DFT results

When monoclinic CsRbOsO2F4 [No. 8] is calculated with PBEsol, the volume of the unit cell is 317.7 Å³ and the number of atoms in the cell is 18.
When trigonal TlBaBiCl6 [No. 143] is calculated with r2SCAN+rVV10, the volume of the unit cell is 253.0 Å³ and the number of formula units Z is 1.
When HgGeSe2 [Pmn21] is calculated with PBE (remark: doubtful: it relaxed to a cell whose proportions differ from the given one's by over 8%), the volume of the unit cell (Z = 2) is 214.0 Å³.
When orthorhombic Ba2GeP [No. 62] is calculated with r2SCAN+rVV10, the volume of the unit cell is 554.7 Å³, the number of formula units Z is 4 and the volume per atom is 34.67 Å³.
We ran r2SCAN+rVV10 on orthorhombic Na4Li2WNiAs4 [No. 23] and found that its volume of the unit cell is 464.2 Å³ and its number of atoms in the cell is 24.
When orthorhombic HfTiC2 [No. 59] is calculated with SG4, the volume of the unit cell is 88.73 Å³ and the number of formula units Z is 2.
When Au3PS4 [I-42m] is calculated with MS0, the volume of the unit cell is 331.2 Å³, the number of formula units Z is 2 and the volume per atom is 20.70 Å³.
When tetragonal RbLiF2 [No. 122] is calculated with r2SCAN+rVV10, the volume of the unit cell is 237.6 Å³ and the number of formula units Z is 4.
When Pd2CuSn [P-6m2] is calculated with PBEsol, the volume of the unit cell (Z = 1) is 70.49 Å³.
When monoclinic CaLaCr2O6 [No. 7] is calculated with PBE+U, the volume of the unit cell (20 atoms) is 232.2 Å³.
When CrB-type YGe is calculated with r2SCAN+SOC, the volume of the unit cell (Z = 4) is 181.8 Å³ and the volume per atom is 22.72 Å³.
We ran PBEsol on monoclinic Li2FeCoO4 [No. 12] and found that its volume of the unit cell (Z = 2) is 134.2 Å³ and its volume per atom is 8.388 Å³.